Calculated properties

formula  space group  functional  remark  result
tetragonal Sn₂AlCuAs₄  I4̄  DFT-r2SCAN  -  cell volume V 397.0 Å³; number of formula units Z 2
Ti2Ta3VC4  C2  PET-OMat-S (machine-learned potential)  -  cell volume V (20 atoms) 248.7 Å³; volume per atom 12.43 Å³
C6H8Li2O10S2  P-1  r2SCAN+rVV10  -  cell volume V (56 atoms) 542.1 Å³
cubic ZnLa  Pm3̄m  PET-OMat-S (machine-learned potential)  -  cell volume V 53.13 Å³; number of atoms in the cell 2; volume per atom 26.56 Å³
hexagonal Sn₃NiHf₅  P6₃/mcm  DFT-PBE  -  cell volume V 369.7 Å³; number of atoms in the cell 18; volume per atom 20.54 Å³
monoclinic HgCd₂S₂Te  Cm  DFT-HSE06  -  cell volume V 343.8 Å³; number of formula units Z 2
monoclinic Bi₃SbTe₆  Pm  PBE+D3(BJ)  -  cell volume V 331.3 Å³; number of formula units Z 1; volume per atom 33.13 Å³
B2 TiNi  -  CHGNet 0.3.0 (machine-learned potential)  -  cell volume V (Z = 1) 27.13 Å³; volume per atom 13.56 Å³
dimorphite (tetraarsenic trisulfide)  -  HSE06+D3  doubtful: the cell may not be fully relaxed  cell volume V (28 atoms) 805.8 Å³; volume per atom 28.78 Å³
rhombohedral AgCaTeCl  R3̄m  DFT (LDA)  -  cell volume V (hexagonal axes) 589.6 Å³; number of formula units Z 6; volume per atom 24.56 Å³
trigonal Ir₃Si₂  P3̄m1  DFT-r2SCAN  -  cell volume V 70.55 Å³; number of formula units Z 1
rhombohedral ZnHgCa₂Te₄  R3m  PET-MAD-S 1.6 (machine-learned potential)  -  cell volume V (hexagonal axes) 904.4 Å³; number of formula units Z 3; volume per atom 37.68 Å³
rhombohedral CuCr₃TiTe₈  R3m  SevenNet-l3i5 (machine-learned potential)  -  cell volume V (hexagonal axes) 1026 Å³; number of atoms in the cell 39
monoclinic VTi₃MgLiN₆  C2  DFT-r2SCAN  -  cell volume V (Z = 2) 223.2 Å³
orthorhombic Zr₂BrCl₅  Amm2  r2SCAN+rVV10  -  cell volume V 435.0 Å³; number of formula units Z 2; volume per atom 27.19 Å³
orthorhombic HgCdZn₂S₃Se  Amm2  Stillinger-Weber (force field)  -  cell volume V (16 atoms) 369.0 Å³; volume per atom 23.06 Å³
monoclinic Ba₂CuO₅B  P2₁/m  DFT-r2SCAN  -  cell volume V (18 atoms) 276.1 Å³
orthorhombic CoCrSi  Pnma  DFT-r2SCAN  -  cell volume V 143.5 Å³; number of formula units Z 4; volume per atom 11.96 Å³
Sc4Se3Te3  Pm  PBE+D3(BJ)  -  cell volume V 460.5 Å³; number of atoms in the cell 20; volume per atom 23.03 Å³
monoclinic TmLuO₄  P2₁/m  DFT-r2SCAN  -  cell volume V 146.4 Å³; number of formula units Z 2
orthorhombic PtCaGeSi₂  Fmm2  DFT-HSE06  -  cell volume V (20 atoms) 366.1 Å³; volume per atom 18.31 Å³
tetragonal Ag₄Au₅Ge  P4/mmm  DFT-PBEsol  -  cell volume V 169.6 Å³; number of formula units Z 1; volume per atom 16.96 Å³
monoclinic AlYN₂  P2/m  AM05  -  cell volume V (Z = 3) 138.1 Å³
hexagonal Bi₂Al₂Sr  P6₃/mmc  PBEsol+D3  -  cell volume V 309.4 Å³; number of atoms in the cell 10; volume per atom 30.94 Å³
CeAlGe  I41md  DFT-PBEsol  -  cell volume V (12 atoms) 259.0 Å³
tetragonal PtIr₃Sr₄Si₄  I4̄2m  DFT-PBEsol  -  cell volume V 556.3 Å³; number of atoms in the cell 24
monoclinic BiInAu₁₀  C2  DFT-PBE  -  cell volume V (24 atoms) 470.6 Å³; volume per atom 19.61 Å³
orthorhombic SnGa₃Ba₂  Pmm2  DFT-PBEsol  -  cell volume V 175.5 Å³; number of atoms in the cell 6
RuSbO4  P21/c  DFT-r2SCAN  -  cell volume V 135.2 Å³; number of formula units Z 2
rhombohedral AlScN₂  R3m  PET-OMAD-S (machine-learned potential)  -  cell volume V (hexagonal axes) 147.9 Å³; number of formula units Z 3
orthorhombic Ta₂TiCoO₈  Cmmm  r2SCAN+U  -  cell volume V 268.6 Å³; number of atoms in the cell 24
tetragonal AuRhV₃  I4mm  DFT-r2SCAN  -  cell volume V (Z = 2) 142.4 Å³